AgMgCr4Se8 (F-43m), at 300 K
functional: DFT (r2SCAN)
frequency below which heat is carried (50%): 32 cm-1
frequency below which heat is carried (90%): 86 cm-1

VCuRb₂S₄(010) surface (Fddd, #70), 13.2 Å film
functional: MACE-MPA-0 (machine-learned potential)
surface energy: 0.2 J/m²

W₀.₁₀₃Mo₀.₈₉₇S₂ (R3m, #160), substitutionally disordered alloy
functional: r2SCAN+rVV10
energy of formation: -1.0 eV per atom

Fe₄ErGe₂ (Pnnm, #58)
functional: DFT (r2SCAN)
mean Bader basin volume (Er): 15.3 Å³
mean Bader basin volume (Fe): 12.9 Å³
mean Bader basin volume (Ge): 18.4 Å³

PdNa₆P₂ (R-3m, #166)
functional: DFT (r2SCAN)
mean Bader charge (Na): 0.78 e
mean Bader charge (Pd): -0.92 e
mean Bader charge (P): -1.87 e

Y₁₅GdO₂₄ (C2, #5)
functional: DFT (r2SCAN)
switching barrier upper bound: 163 meV/atom
polar well depth upper bound: 124 meV/atom
ideal switching field upper bound: 104 MV/cm
non-polar reference's energy above the crystal: 124 meV/atom

Ga₇N₂P₄As (R3m, #160)
functional: MACE-MPA-0 (machine-learned potential)
shear modulus (Hill average): 37.87 GPa
Young's modulus (Hill average): 98.50 GPa
elastic constant C11: 132.6 GPa
elastic constant C12: 58.29 GPa
elastic constant C13: 50.07 GPa
elastic constant C33: 159.1 GPa

SnNiSm₂O₆ (P2₁/c, #14)
functional: r2SCAN+U
electrons per atom (filled shells, Sn 5p): 0.9
band centre from the valence band top (filled shells, Sn 5p): -4.09 eV
electrons per atom (filled shells, O 2p): 5.0
band centre from the valence band top (filled shells, O 2p): -2.36 eV

CuIn₂Co (P4/mmm, #123)
functional: DFT (PBEsol)
remark: not the ground state
volume: 15 Å³ per atom

InAuSb₂ (P2/m, #10)
functional: r2SCAN+rVV10
bulk modulus: 46 GPa

V₂CdCaO₇ (C2, #5)
functional: LDA+U
remark: doubtful
mean electron mass: 1.92 electron masses

SnNiCu₂O₄ (P2/m, #10), at 600 K
functional: r2SCAN+U
median free path (heat carriers): 61 nm
median speed (heat carriers): 3.1 km/s
median lifetime (heat carriers): 19 ps

CaAs2 (Cmcm)
functional: DFT (r2SCAN)
electrons per atom (filled shells, As 4s): 1.8
band centre from the Fermi level (filled shells, As 4s): -10.84 eV
electrons per atom (filled shells, As 4p): 3.8
band centre from the Fermi level (filled shells, As 4p): -3.06 eV

Bi₂PtZr₃Hf₃ (P-62m, #189)
functional: DFT (r2SCAN)
computed band gap: 0.0 eV

Ta₅Zr₃C₈ (C2/m, #12), neutral Ta vacancy (site 1 of 3), 48-atom cell
functional: DFT (r2SCAN)
mean outward shift of the defect site's first shell of neighbours: 0.083 Å
largest shift of a host atom: 0.105 Å

Au₂ZnCaBa (I-4m2, #119)
functional: DFT (PBEsol)
elastic constant C33: 75.75 GPa
elastic constant C44: 8.92 GPa
Drude plasma energy (mean over directions): 3.978 eV
Drude plasma energy (in the basal plane): 3.789 eV
Drude plasma energy (along c): 4.330 eV
resistivity times mean free path, ρλ (mean over directions): 16.73 10⁻¹⁶ Ω m²

strontium dialuminate (Pmn2₁, #31)
functional: DFT (r2SCAN)
isochoric specific heat at 298 K: 0.650 J/(g K)

α-strontium metasilicate (C2/c, #15), +3.6% biaxial strain in the (001) plane
functional: DD-r2SCANH
computed band gap: 8.4 eV

AlAu₆Pd₂, slab cut parallel to the (100) plane, about 14 Å thick (on the ordered crystal's own axes), with Cu for the outermost Au
functional: hybrid DFT (HSE06)
work function: 4.7 eV

BeCN₂ (I-42d, #122)
functional: DFT (r2SCAN)
isochoric specific heat at 298 K: 1.10 J/(g K)

ScPSe₃S (P-1, #2), S vacancy
functional: r2SCAN+rVV10 with HSE06 band edges
remark: further charges may be stable
emission width at 300 K (electron capture at charge +2): 0.38 eV

Au₃Pd₂Ba₃ (Cmcm, #63)
functional: DFT (r2SCAN)
ratio of the second-greatest to the greatest of the three principal plasma energies: 0.94
share of sunlight that a flat surface absorbs: 54 %
transmittance of daylight through a film 10 nm thick: 43 %
plasmonic quality −ε1/ε2 at 633 nm: 0.00
reflectance at 633 nm: 43 %
contrast of the reflectance between polarisations at 633 nm: 11 points

single-layer MoSi₂N₄/Sn (101)
functional: r2SCAN+rVV10 with HSE06 band edges
remark: this method failed a lab check: a barrier's change between two contacts, against spectra
electron barrier: 0.454 eV
hole barrier: 1.923 eV

ZnPtPdSc (F-43m, #216)
functional: DFT (r2SCAN)
states at Fermi level with spin-orbit coupling: 0.49 per eV per atom